DFT results

crystal; space group; system; method; result
triclinic ruthenium tetraphosphide; -; Ge-for-P substitution, site 2i at 0.21 0.7 0.88, in the growth that favours it most; r2SCAN with HSE06 band edges; formation energy (EF = Eg/2) 0.88 eV
TlIn(SeO4)2; C2/m, no. 12; -; r²SCAN; "principal component of the electric field gradient at the thallium site -7.80 ×10²¹ V/m²; EFG asymmetry parameter η at the Tl site 0.35; principal component of the electric field gradient at the indium site -1.64 ×10²¹ V/m²; EFG asymmetry parameter η at the In site 0.81; magnitude of the In quadrupole coupling constant 30.6 MHz; highest nuclear quadrupole resonance frequency of indium 4.83 MHz"